First-principles data

amorphous hafnium niobium silicon oxide (Nb/(Hf+Nb+Si) = 0.34, Si/(Hf+Nb+Si) = 0.05) by r2SCAN+rVV10 (remark: a learned potential made the glass) => Cahill-Pohl minimum thermal conductivity at room temperature 0.86 W/m·K, Cahill minimum lattice thermal conductivity κ_min at high temperature 0.94 W/m·K, longitudinal sound speed c_L 4.52 km/s, v_T 2.42 km/s
Ga2 O7 Si2 [P2_1/c, no. 14], self-trapped electron polaron by r2SCAN (remark: no self-trapped carrier was found) => self-trapping energy 0.00 eV
Ir2 O3 [R-3c, no. 167] by r2SCAN => ρ 13.06 g/cc, cohesive energy of the solid 5.03 eV per atom
NiZrTe2 [Cmce] by HSE06 => theoretical SOC-corrected band gap 0.00 eV
Fe3Ge [Fm-3m], neutral Ge vacancy, Ge-rich by r2SCAN (remark: ends as Fe on Ge's site beside a vacancy of Fe) => unrelaxed formation energy E_f 2.51 eV
Cs1 I8 Rb1 Tl2 [I-4, no. 82] by r2SCAN+rVV10 => average volume per atom 48 Å^3/atom
trigonal CaMg2Bi2(0001) on a cubic K2Se(111) substrate by r2SCAN+rVV10 with HSE06 band edges => valence-band edge of CaMg2Bi2 above that of K2Se 2.25 eV
Cs1 Pr1 Te3 Zn1 [Cmcm, no. 63], temp. 300 K by r2SCAN+rVV10 => 50% thermal conductivity accumulation frequency 30 1/cm, 90% thermal conductivity accumulation frequency 88 1/cm
Ba3 P14 [P2_1/c, no. 14], electron transport by HSE06 with spin–orbit coupling => thermopower S with 1e+18 carriers/cm³ at room temperature -539 μV/K, thermopower S with 1e+19 carriers/cm³ at room temperature -345 μV/K, thermopower S with 1e+20 carriers/cm³ at room temperature -184 μV/K, thermopower S with 1e+21 carriers/cm³ at room temperature -58 μV/K
Al2 Ca1 La2 Ni4 [C2/m, no. 12] by r2SCAN => N_3d(E_F) of Ca in states/(eV·Ca atom) 0.25, N_5d(E_F) of La in states/(eV·La atom) 0.77, N_4f(E_F) of La in states/(eV·La atom) 0.065, N_3d(E_F) of Ni in states/(eV·Ni atom) 0.41, N_3p(E_F) of Al in states/(eV·Al atom) 0.46
Rb2LiLuBr6 [Fm-3m] by r2SCAN+rVV10 => E_hull 0.0 meV per atom, cohesive energy of the solid 3.69 eV per atom, ρ 4.43 g/cc
tetragonal CdZnTe2(001) [zincblende (100)]/zinc-blende ZnTe(100) stack, fit 2 by r2SCAN+rVV10 => work of separation per unit area 1.08 J m⁻², shortest interatomic distance across the interface 2.63 Å, interfacial dipole -0.0678 eV
Ir5 Pt1 [Cmmm, no. 65] by r2SCAN => interband contribution to ε_2 at 0.5 eV 205, interband contribution to ε_2 at 0.75 eV 99, interband contribution to ε_2 at 1 eV 58, interband contribution to ε_2 at 1.25 eV 44, interband contribution to ε_2 at 1.5 eV 37, interband contribution to ε_2 at 2 eV 34
Ca1 Cu1 Sb1 Te3 [P2_1/m, no. 11] by HSE06 => formation energy -0.7 eV per atom
Ba2 Co2 N1 P2 [C2/m, no. 12] by r2SCAN => theoretical E_g 0.0 eV
Ba1 Mg1 O6 Pt2 [C2/m, no. 12], temperature: 300 by Boltzmann equation in the hybrid HSE06 => mean phonon thermal conductivity at room temperature from Boltzmann transport with the HSE06 hybrid functional 12.83 W/m·K, κ_L along the lowest-κ_L direction (HSE06, 300 K) 3.96 W/m·K, ratio of the largest to the smallest principal lattice thermal conductivity at room temperature calculated with the HSE06 hybrid functional 4.6, HSE06 average phonon linewidth-to-frequency ratio at room temperature 0.9 %, relative weight of the Wigner coherence term in κ_lat at room temperature (BTE with the HSE06 hybrid functional) 1.02 %